First-principles data

amorphous Co66Hf16Nb11Ta7
functional: r²SCAN
remark: a learned potential made the glass; some cells are partly ordered; this method failed its lab check
phonon thermal conductivity at 300 K: 0.58 W/(m K)

ScTi2N3 (scandium titanium nitride) in Immm, orthorhombic
functional: r²SCAN
rigidity modulus: 190 GPa
Young's modulus (Y): 461 GPa
Poisson's ratio: 0.21
crystal density: 5.05 g/cc
B: 266 GPa
universal elastic anisotropy (A_U): 0.02

Ni0.5Ta0.3B0.2 metallic glass
functional: r²SCAN
remark: a learned potential made the glass
Kubo-Greenwood resistivity at 300 K: 184 μΩ·cm

NpCl2F in Cm, monoclinic
functional: r2SCAN+rVV10
calculated energy band gap: 1.85 eV

Pd4GaGe in Pnma, (210) surface
functional: r²SCAN
workfunction: 4.73 eV

Mg2SeO3F2 in Pnma, orthorhombic, O-on-F antisite
functional: r2SCAN with HSE06 band edges
(+/0) level relative to the valence band maximum: 1.66 eV
(+/0) level's depth below the conduction band minimum: 5.15 eV
(0/-) level relative to the valence band maximum: 2.59 eV
(0/-) level's depth below the conduction band minimum: 4.22 eV

BaTeS3 in Pnma, (001) surface, 5.5 Å film
functional: HISS
calculated energy band gap: 3.29 eV

NbPrNaKO5 in P4/nmm, tetragonal, at a temperature of 300 K
functional: r²SCAN
median mean free path of heat-carrying phonons: 28 nm
median velocity of the phonons responsible for heat conduction: 2.6 km s⁻¹
thermal-conductivity-weighted median phonon lifetime: 8.4 ps

CuGaSeS in I212121, N on S's site, in the growth that favours it most
functional: r2SCAN with HSE06 band edges
defect formation energy at the valence band maximum (q = 0): 2.46 eV
defect formation energy at the valence band maximum (q = -1): 2.62 eV

Ag5Au6Sn in Immm
functional: r²SCAN
bare Drude plasma energy: 6.90 eV
smallest principal value of unscreened ħω_p: 6.80 eV
plasmonic quality factor −ε_1/ε_2 at 633 nm: 2.0
solar absorptivity of the opaque material: 20 %
VLT (10 nm film): 40 %
hyperbolic bandwidth: 0.00 eV

Pt-Ni compound Pt5Ni4 in C2/m, monoclinic
functional: PBEsol
E_form: -0.06 eV per atom

Sr2Bi2O5 (strontium bismuth oxide) in P21/m, monoclinic, Li atom occupying a Sr lattice site, 2e site (0.11, 0.25, 0.15)
functional: r2SCAN with HSE06 band edges
remark: further charges may be stable
(0/-) level relative to the valence band maximum: 1.30 eV
(0/-) level's depth below the conduction band minimum: 1.92 eV

Y-Mg-Pd-Ag compound Y3Mg3PdAg2 in P-62m, hexagonal
functional: r²SCAN
ε′(633 nm): -11
imaginary relative permittivity (2nk) at 633 nm: 15

Cs4GeSe4 in P42/nmc, tetragonal
functional: r2SCAN + spin-orbit coupling
hole-band spin splitting: 0.00 meV
VB spin-splitting coefficient α: 0.00 eV Å
spin splitting Δ_CB: 0.00 meV
k-linear conduction-band spin-splitting coefficient: 0.00 eV Å

Rb2KLiBr4 (rubidium potassium lithium bromide) in Imma, orthorhombic
functional: r2SCAN+rVV10
calculated smallest direct band-gap energy E_g,dir: 4.73 eV

Zr-Ir-Bi compound ZrIrBi in F-43m, cubic
functional: PET-OMAD-S (machine-learned potential)
lowest optical phonon frequency at Γ (imaginary shown as negative): 142.3 cm⁻¹
direction-averaged lattice contribution to the thermal conductivity at 300 K: 10.81 W/(m K)
directionally averaged lattice thermal conductivity at 300 K without isotope scattering: 10.88 W/(m K)

barium hydride chloride in P4/nmm, tetragonal
functional: HSE06
calculated smallest direct band-gap energy E_g,dir: 4.44 eV
calculated band gap in the presence of spin-orbit coupling: 4.43 eV

Hf2Ni6Ga in P-3m1
functional: r²SCAN
average volume per atom: 13.1 Å3/atom

LuNaPo2 in R-3m, rhombohedral
functional: r2SCAN+rVV10
mean atoms-in-molecules (AIM) basin volume for Na: 10.3 Å3
mean atoms-in-molecules (AIM) basin volume for Lu: 16.8 Å3
mean atoms-in-molecules (AIM) basin volume for Po: 51.1 Å3

ScTi6Ge4 (scandium titanium germanide) in R-3m, rhombohedral
functional: r²SCAN
calculated energy band gap: 0.00 eV

BaPbGeO4 in P212121, at 600 K
functional: r²SCAN
κ_L along a: 0.79 W/(m K)
b-axis lattice thermal conductivity: 0.72 W/(m K)
κ_L,c: 0.92 W/(m K)

ordered MgIn1.75Ga0.25 in P-1, triclinic
functional: r²SCAN
ε′(633 nm): -42
imaginary relative permittivity (2nk) at 633 nm: 20

PdPt5Fe2 in I4/mmm
functional: PBEsol
remark: not the ground state
lowest optical phonon frequency at Γ (imaginary shown as negative): 56.79 cm⁻¹

Gd3ZnO in Pm-3m
functional: r²SCAN
net spin moment: 0.00 Bohr magnetons per atom